First-principles data

* L12 SnMg3: PET-OMAD-S (machine-learned potential) unit cell volume 87.09 Å³, number of formula units Z 1